Computed values

According to BEEF-vdW, NaBeAs (space group #194) has a volume of the conventional unit cell (Z = 2) of 114.9 Å³.
At the Stillinger-Weber (force field) level, HgCd3S3Te (space group #156) shows a volume of the conventional unit cell of 215.5 Å³ and a number of formula units Z of 1.
At the revPBE level, ruthenium dioxide (space group #205) shows a volume of the conventional unit cell of 118.1 Å³ and a number of atoms in the cell of 12.
At the r²SCAN+rVV10 level, CaHg2Se2S (space group #36) shows a conventional cell volume (Z = 4) of 710.2 Å³.
At the PBEsol level, CaCdNi5Zn5 (space group #156) shows a cell volume V (12 atoms) of 171.2 Å³.
According to r2SCAN, Ca3Ni3Ga (space group #63) has a volume of the unit cell (Z = 4) of 555.0 Å³.
According to PET-MAD-S 1.6 (machine-learned potential), Hg6SSe5 (space group P3m1) has a volume of the unit cell of 350.2 Å³ and a number of formula units Z of 1.
According to r2SCAN, Co2NiGe3 (space group #65) has a cell volume of 162.8 Å³, a number of formula units Z of 2 and a volume per atom of 13.57 Å³.
According to r2SCAN, La2IrAg (space group #123) has a unit cell volume (Z = 1) of 99.50 Å³.
At the optB88-vdW level, SnSi4C3Ge2 (space group R3m) shows a cell volume V (hexagonal axes, 30 atoms) of 469.0 Å³.
At the r²SCAN+D4 level, NbS2 (space group R-3m) shows a cell volume V (hexagonal axes) of 181.4 Å³ and a number of atoms in the cell of 9.
According to PBEsol, LiCoNi4Ga2 (space group #166) has a conventional cell volume (hexagonal axes) of 265.9 Å³ and a number of formula units Z of 3.